Calculated properties

Task: estimate the r2SCAN meta-GGA result for NbPd4Cu [C2/m].
Answer: unscreened plasma energy of free electrons 3.85 eV, least unscreened plasma energy over polarisations 3.48 eV, lowest plasmon 8.75 eV, sunlight absorbed by an opaque piece 40 %, daylight through a 10 nm film 15 % and width of hyperbolic range 0.00 eV

Q: What does r2SCAN meta-GGA give for Ca2Al3Sn [R-3m]?
A: The unscreened plasma energy of free electrons is 5.07 eV, the least unscreened plasma energy over polarisations is 5.01 eV, the lowest plasmon is 13.15 eV, the plasmonic quality −ε1/ε2 at 633 nm is 0.43, the sunlight absorbed by an opaque piece is 35 % and the daylight through a 10 nm film is 25 %.

Task: estimate the r2SCAN meta-GGA result for Zn7Al2 [P-31m].
Answer: unscreened plasma energy of free electrons 9.55 eV, least unscreened plasma energy over polarisations 8.99 eV, lowest plasmon 13.22 eV, plasmonic quality −ε1/ε2 at 633 nm 3.4, sunlight absorbed by an opaque piece 11 % and daylight through a 10 nm film 19 %

Task: estimate the r2SCAN meta-GGA result for La2Cu4AgGa3 [P-4m2].
Answer: unscreened plasma energy of free electrons 4.09 eV, least unscreened plasma energy over polarisations 3.32 eV, lowest plasmon 12.65 eV, plasmonic quality −ε1/ε2 at 633 nm 0.55, sunlight absorbed by an opaque piece 35 % and daylight through a 10 nm film 35 %

Task: estimate the r2SCAN meta-GGA result for ordered Sr0.25Ca0.75Ag [P4/mmm].
Answer: unscreened plasma energy of free electrons 5.70 eV, least unscreened plasma energy over polarisations 5.60 eV, lowest plasmon 7.13 eV, plasmonic quality −ε1/ε2 at 633 nm 0.47, sunlight absorbed by an opaque piece 32 % and daylight through a 10 nm film 45 %

Task: estimate the r2SCAN meta-GGA result for LaCu3Au2 [P6/mmm].
Answer: unscreened plasma energy of free electrons 5.39 eV, least unscreened plasma energy over polarisations 4.59 eV, lowest plasmon 8.77 eV, plasmonic quality −ε1/ε2 at 633 nm 0.49, sunlight absorbed by an opaque piece 35 % and daylight through a 10 nm film 40 %

Task: estimate the r2SCAN meta-GGA result for SrAg5Se4 [Immm].
Answer: unscreened plasma energy of free electrons 2.16 eV, least unscreened plasma energy over polarisations 1.12 eV, lowest plasmon 12.02 eV, sunlight absorbed by an opaque piece 74 %, daylight through a 10 nm film 71 % and width of hyperbolic range 0.00 eV

Task: estimate the r2SCAN meta-GGA result for NiPdAg [P4/nmm].
Answer: unscreened plasma energy of free electrons 6.23 eV, least unscreened plasma energy over polarisations 5.92 eV, plasmonic quality −ε1/ε2 at 633 nm 0.63, sunlight absorbed by an opaque piece 29 %, daylight through a 10 nm film 26 % and width of hyperbolic range 0.00 eV

Q: What does r2SCAN meta-GGA give for Ca2PtSi2 [P4/mbm]?
A: The unscreened plasma energy of free electrons is 2.71 eV, the least unscreened plasma energy over polarisations is 1.79 eV, the lowest plasmon is 14.77 eV, the sunlight absorbed by an opaque piece is 57 %, the daylight through a 10 nm film is 34 % and the width of hyperbolic range is 0.00 eV.

Task: estimate the r2SCAN meta-GGA result for Mg2Ni12P7 [P-6].
Answer: unscreened plasma energy of free electrons 2.78 eV, least unscreened plasma energy over polarisations 2.39 eV, lowest plasmon 19.98 eV, plasmonic quality −ε1/ε2 at 633 nm 0.15, sunlight absorbed by an opaque piece 43 % and daylight through a 10 nm film 32 %

Task: estimate the r2SCAN meta-GGA result for TiPd6Sb [P4/mmm].
Answer: unscreened plasma energy of free electrons 3.10 eV, least unscreened plasma energy over polarisations 2.47 eV, plasmonic quality −ε1/ε2 at 633 nm 0.15, sunlight absorbed by an opaque piece 37 %, daylight through a 10 nm film 14 % and width of hyperbolic range 0.00 eV

Task: estimate the r2SCAN meta-GGA result for Sc4AsS3 [Cmmm].
Answer: unscreened plasma energy of free electrons 5.18 eV, lowest plasmon 19.17 eV, plasmonic quality −ε1/ε2 at 633 nm 0.23, sunlight absorbed by an opaque piece 43 %, daylight through a 10 nm film 74 % and width of hyperbolic range 0.00 eV